First-principles data

Crystal; Space group; System; Theory; Remark; Result
tetragonal AlPt2ScLa; I-4m2; -; r2SCAN; -; "Im ε_inter at ħω = 0.5 eV 55; Im ε_inter at ħω = 0.75 eV 43; Im ε_inter at ħω = 1 eV 47; Im ε_inter at ħω = 1.25 eV 27; Im ε_inter at ħω = 1.5 eV 20; Im ε_inter at ħω = 2 eV 14"
hexagonal Mo2NbSe2Te4; P-6m2; -; optB88-vdW; -; electronic density of states near the Fermi level (within about 0.2 eV) 0.509 states/eV per atom
trigonal K3Nb3O12B2; P31m; -; r2SCAN; -; "largest component of the Pockels tensor 35.8 pm/V; maximum electro-optic figure of merit n³r 288 pm/V; max. EO figure of merit n³r/εr (εr parallel to the field) 14.5 pm/V"
RbInP2Se7; C2; -; r2SCAN + spin-orbit coupling; -; Eg (r2SCAN+SOC) 1.58 eV
tetragonal GaAuV; P4/nmm; -; r2SCAN; -; "Ga quadrupolar coupling magnitude 11.5 MHz; highest-frequency Ga NQR line 5.74 MHz"
cubic BiPdGd; F-43m; -; AM05; -; formation energy per atom -0.9 eV per atom
orthorhombic Sn6CoSc2; Cmmm; -; r2SCAN; -; "Vzz at the Sc nucleus -0.41 ×10²¹ V/m²; EFG asymmetry (Sc) 0.67; Sc quadrupolar coupling magnitude 2.16 MHz; highest-frequency Sc NQR line 0.442 MHz; Vzz at the Co nucleus 0.62 ×10²¹ V/m²; EFG asymmetry (Co) 0.08"
Pd2AsTe; P21/c; -; r2SCAN; -; average volume per atom 20 Å^3/atom
tetragonal Al4Pt4Ba; I4/m; -; r2SCAN; -; bulk modulus K 115 GPa
non-crystalline Si18.8Y13.4Al4O63.8; -; -; r2SCAN+rVV10; "a learned potential made the glass; this method failed its lab check; its conductivities tend to be low"; "Allen-Feldman thermal conductivity at 300 K 0.751 W/m-K; thermal diffusivity κ/(ρc) at 300 K 0.363 mm²/s"
tetragonal Pt3Sr2Sb4; P-4m2; -; r2SCAN; -; "crystallographic density Dx 8.889 g cm⁻³; mean nearest-neighbour (NN) spacing 2.827 angstrom; lattice constant a 4.652 angstrom; cell length c 10.77 angstrom; average of the 4 shortest interatomic distances from the Pt site 2.642 angstrom"
InAs/In0.625Al0.375As on InAs(001); -; -; HSE06 + spin-orbit coupling; -; "conduction-band edge of the second layer above that of the first layer 0.471 eV; valence-band edge of the first layer above that of the second layer 0.0742 eV; calculated Eg(first layer) 0.300 eV; calculated Eg(second layer) 0.845 eV"
Ti3GaC; P4/mbm; -; r2SCAN; -; ρλ along the worst axis 19.9 ×10⁻¹⁶ Ω m²
tetragonal Ni2HfY; P4/mmm; -; r2SCAN; -; "Vzz at the Y nucleus -8.61 ×10²¹ V/m²; EFG asymmetry (Y) 0.00; Vzz at the Hf nucleus 13.6 ×10²¹ V/m²; EFG asymmetry (Hf) 0.00; Hf quadrupolar coupling magnitude 1106 MHz; highest-frequency Hf NQR line 237 MHz"
Ba4Pd3O9; P1; -; r2SCAN; -; splitting of the top two valence bands 0.00 eV
tetragonal CuZrP; P4/nmm; -; r2SCAN; -; "shortest Cu–P bond length 2.42 angstrom; shortest Zr–P bond length 2.70 angstrom"
triclinic Mo4TaSe10; P1; -; r2SCAN+rVV10; -; "C24 -2.1 GPa; C25 1.8 GPa; C26 -0.6 GPa; C34 -30.2 GPa; C35 -2.8 GPa; C36 -3.1 GPa"
tetragonal Zr4NS; I41md; -; r2SCAN; -; "S quadrupolar coupling magnitude 2.41 MHz; highest-frequency S NQR line 1.22 MHz"
tetragonal Ta2La2SrN6; I4/mmm; for T = 600 K; r2SCAN; -; "median vg of heat-carrying phonons along the direction of lowest κ 1.9 km/s; median τph (heat carriers, lowest-κ direction) 5.6 ps"
tetragonal CrCu2Se4; I-42m; -; HSE06; -; calculated Eg 0.9 eV
PtSn2(110) on PdGe(101); -; -; r2SCAN+rVV10; -; "work of separation W_sep 1.69 J m⁻²; shortest distance across the interface 2.60 angstrom; Φ(film) − Φ(substrate) -0.16 eV"
tetragonal AgMg2Sc; I4/mmm; -; r2SCAN; -; "Im ε_inter at ħω = 3 eV 9.4; Im ε_inter at ħω = 5 eV 5.9"
orthorhombic ZnPtEr(210) surface; Pnma; terminated by Pt over Er; r2SCAN; -; half the trace of the surface stress tensor (tensile positive) 1.1 N/m
monoclinic In2ZnAg3; C2/c; -; r2SCAN; -; "Im ε_inter at ħω = 0.5 eV 100; Im ε_inter at ħω = 0.75 eV 64; Im ε_inter at ħω = 1 eV 53; Im ε_inter at ħω = 1.25 eV 46; Im ε_inter at ħω = 1.5 eV 38; Im ε_inter at ħω = 2 eV 25"
orthorhombic In2Ca5Sb6; Pbam; -; r2SCAN+rVV10; -; "Ca root mean square displacement (1D RMSD) at 0 K 0.056 angstrom; In root mean square displacement (1D RMSD) at 0 K 0.042 angstrom; Sb root mean square displacement (1D RMSD) at 0 K 0.041 angstrom"
monoclinic Au6MgLi5; P2/m; -; r2SCAN; -; "Vzz at the Mg nucleus 0.21 ×10²¹ V/m²; Mg quadrupolar coupling magnitude 0.991 MHz; highest-frequency Mg NQR line 0.295 MHz"
tetragonal ZrY4P5; I4/mmm; -; r2SCAN; -; "G 70.0 GPa; Young's modulus (Y) 170 GPa; Poisson's ratio 0.21; crystallographic density Dx 4.57 g cm⁻³; bulk modulus B 98.6 GPa; universal anisotropy index A^U 0.44"
tetragonal InCuSiTe4; I-4; S_Te defect, substituted fraction x = 1/20; LDA; doubtful: it includes the strain energy of another functional's geometry; substitution energy -0.8 eV
ScPdZnGa; F-43m; -; r2SCAN; -; "L* value 80; CIE a* 1; CIELAB yellow-blue coordinate b* 19; CIELAB chroma 19"
cubic BeFe2W; Fm-3m; -; r2SCAN; -; formation energy per atom 0.1 eV per atom
cubic ordered GaSb0.125As0.875; F-43m; -; r2SCAN; -; "⟨ε_static⟩ 14.4; average polar optical phonon energy ħω_po 34 meV; mean phonon frequency 22 meV"
cubic SnTi3; Pm-3m; -; r2SCAN; -; "electronic density of states near the Fermi level (within about 0.2 eV) 1.226 states/eV per atom; G_Hill 50.00 GPa; Young's modulus E in the Hill approximation 131.9 GPa; elastic tensor component C11 144.7 GPa; elastic tensor component C12 109.5 GPa; elastic tensor component C44 97.20 GPa"